DFT results

SmRhSn [P-62m]
functional: r²SCAN
elastic compliance sum S11 + S12 at 0 K: 19.3 1/TPa
elastic compliance constant s13 at T = 0 K: -16.3 1/TPa
elastic compliance constant s33 at T = 0 K: 35.8 1/TPa

YCo12B6 (yttrium cobalt boride) [#166]
functional: r²SCAN
elastic compliance sum S11 + S12 at 0 K: 2.35 1/TPa
elastic compliance constant s13 at T = 0 K: -0.80 1/TPa
elastic compliance constant s33 at T = 0 K: 3.16 1/TPa

LiTaO2 [P63/mmc]
functional: r²SCAN
elastic compliance sum S11 + S12 at 0 K: 1.70 1/TPa
elastic compliance constant s13 at T = 0 K: -0.27 1/TPa
elastic compliance constant s33 at T = 0 K: 3.97 1/TPa

β-tellurium trioxide
functional: r²SCAN
elastic compliance sum S11 + S12 at 0 K: 6.71 1/TPa
elastic compliance constant s13 at T = 0 K: -2.03 1/TPa
elastic compliance constant s33 at T = 0 K: 4.65 1/TPa

Y3Al2 [P42/mnm]
functional: r²SCAN
elastic compliance sum S11 + S12 at 0 K: 8.45 1/TPa
elastic compliance constant s13 at T = 0 K: -3.23 1/TPa
elastic compliance constant s33 at T = 0 K: 12.6 1/TPa

ZrGe2 [Cmcm]
functional: r²SCAN
elastic compliance constant s11 at T = 0 K: 5.92 1/TPa
elastic compliance constant s22 at T = 0 K: 7.00 1/TPa
elastic compliance constant s33 at T = 0 K: 5.12 1/TPa
elastic compliance constant s12 at T = 0 K: -1.78 1/TPa
elastic compliance constant s13 at T = 0 K: -1.47 1/TPa
elastic compliance constant s23 at T = 0 K: -1.37 1/TPa

Ba3Nb2O7 (barium niobium oxide) [#139]
functional: r²SCAN
elastic compliance sum S11 + S12 at 0 K: 3.48 1/TPa
elastic compliance constant s13 at T = 0 K: -1.24 1/TPa
elastic compliance constant s33 at T = 0 K: 5.31 1/TPa